Computed values

Crystal & Symmetry & System & Method & Result \\
\hline
TlHgCl(100) surface & P4/nmm & 6.5 Å slab & PBEsol & surface energy γ 0.2 J/m^2 \\
TlEuMnS3 & P21/m & - & r2SCAN & total magnetic moment per atom 0.0 μB/atom \\